Formula	Space group	System	Method	Work function [eV]	lab value
Er2MgGa2	P4/mbm	(310) surface	r2SCAN meta-GGA	3.8	-
LiAl3	No. 166	(10-17) face	r2SCAN meta-GGA	3.7	-
Zr6ON2	No. 58	(001) face	r2SCAN meta-GGA	3.0	-
Ag4Al3	No. 12	(110) face, 8.3 Å film	r2SCAN meta-GGA	4.3	-
La5Sn3	No. 193	(0001) face, terminated by 2 La over La3Sn3	r2SCAN meta-GGA	2.3	-
RbOs2O6	Fd-3m	(210) surface, ending in Os2O2 over O	r2SCAN meta-GGA	5.3	-
Nb2B3	Cmcm	(101) surface	r2SCAN meta-GGA	4.2	-
Hf2GeB2	No. 194	(10-10) face	r2SCAN meta-GGA	3.9	-
Zr2Be2Tl	No. 127	(100) face	r2SCAN meta-GGA	3.5	-
CrB-type MnB	-	(010) face	r2SCAN meta-GGA	3.7	-
Co2AuSn4	No. 166	(0001) face, 9.0 Å film	HSE06 hybrid DFT	4.2	-
YPd2B2C	No. 139	(001) face, terminated by B over 2 Pd	r2SCAN meta-GGA	5.5	-
mu-Nb6Co7	R-3m	(0001) surface, ending in Nb over Co	r2SCAN meta-GGA	4.4	-
hexagonal TaB2	-	(0001) face, terminated by 2 B over Ta	r2SCAN meta-GGA	6.2	TaB2 (P6/mmm): work function = 4.09 eV (298 K)
LaNiGa	No. 14	(001) face, terminated by LaGa over Ni	r2SCAN meta-GGA	3.2	-
NdSb	Fm-3m	(100) surface	r2SCAN+rVV10	4.1	-